DFT results

Crystal & Symmetry & Case & Theory & Remark & Result \\
\hline
P-6m2 MoP(10-11) on P3121 AlPO4(0001) & - & - & r2SCAN+rVV10 & this method failed a lab check: work of separation & work of separation 1.31 J/m2 \\
WZ GaAs & - & nickel replacing gallium, substitution level 1/18 & PBEsol & doubtful & substitution energy 1.35 eV \\
Tl2PbThS4 & P2/m, #10 & - & r2SCAN+rVV10 shifted to the HSE06 gap & - & refractive index extrapolated to infinite wavelength 2.81; optical dielectric constant 7.90; real part of the complex refractive index at 589 nm 3.15; long-wavelength Δn 0.024; birefringence value (Δn) at λ = 589 nm 0.101; optical absorption edge at 1 μm⁻¹ (direct transitions only) 2.25 eV \\
trigonal Ag2BaS2(10-11) on top of trigonal Mg3Sb2(01-11), lattice match 2 & - & - & r2SCAN+rVV10 with HSE06 band edges & - & valence band step from Mg3Sb2 to Ag2BaS2 -1.20 eV; conduction band step from Mg3Sb2 to Ag2BaS2 0.264 eV \\